DFT results

rhombohedral barium strontium telluride (BaSrTe2) (R-3m, no. 166) | PBEsol+D3 | cell volume (hexagonal axes): 456.0 Å³ | number of atoms in the cell: 12 | volume per atom: 38.00 Å³
hexagonal barium nickel zinc phosphide (Ba2NiZn2P3) (P63/mmc, no. 194) | r2SCAN meta-GGA | volume of the conventional unit cell: 352.8 Å³ | number of atoms in the cell: 16
monoclinic sodium copper oxide (NaCu2O2) (C2/m, no. 12) | r2SCAN+U | unit-cell volume (Z = 4): 234.8 Å³
orthorhombic RbF·H2O (Pnma, no. 62) | r2SCAN+rVV10 | unit cell volume (20 atoms): 267.4 Å³ | volume per atom: 13.37 Å³
trigonal gallium indium aluminum arsenide (Ga2InAlAs4) (P3m1, no. 156) | MACE-MPA-0 (machine-learned potential) | unit cell volume: 200.9 Å³ | number of formula units Z: 1
monoclinic scandium bismuth selenide (Sc6BiSe3) (P21/m, no. 11) | r2SCAN+rVV10 | cell volume V: 448.8 Å³ | number of formula units Z: 2
monoclinic copper tin telluride (Cu2SnTe3) (Cm, no. 8) | HSE06 hybrid DFT | volume of the conventional unit cell (12 atoms): 348.0 Å³
Zr3Cu (Pm-3m) | PET-OMat-S (machine-learned potential) | cell volume V: 80.35 Å³ | number of atoms in the cell: 4 | volume per atom: 20.09 Å³
orthorhombic InB3Sb2As2 (Amm2, no. 38) | r2SCAN meta-GGA | unit cell volume (16 atoms): 311.9 Å³
rutile-type magnesium dihydride | r2SCAN meta-GGA | conventional cell volume (Z = 2): 60.24 Å³
trigonal NbSeTe (P-3m1, no. 164) | PBE+D3(BJ) | cell volume: 140.3 Å³ | number of formula units Z: 2
FeRuGe3 (P-4c2) | r2SCAN meta-GGA | unit cell volume (20 atoms): 290.4 Å³ | volume per atom: 14.52 Å³
monoclinic gallium tantalum niobium oxide (Ga2TaNb3O12) (Cm, no. 8) | r2SCAN meta-GGA | unit cell volume: 401.4 Å³ | number of atoms in the cell: 36
orthorhombic lithium vanadium oxide (Li2V3O7) (Fmmm, no. 69) | PBE+U | unit cell volume: 1057 Å³ | number of atoms in the cell: 96
monoclinic Cs2Sr2STe2 (C2/m, no. 12) | r2SCAN meta-GGA | unit cell volume (Z = 2): 657.9 Å³
anti-Ruddlesden–Popper Ca4Bi2O | DFT (PBEsol) | volume of the conventional unit cell: 361.3 Å³ | number of atoms in the cell: 14